First-principles data

| Crystal | Case | Method | net magnetic moment of the defect with charge 0 [Bohr magnetons] | net magnetic moment of the defect with charge -1 [Bohr magnetons] | net magnetic moment of the defect with charge -2 [Bohr magnetons] |
|---|---|---|---|---|---|
| 3C-silicon carbide | (B_Si + B_Si) complex | HSE06 | 0 | 1 | 0 |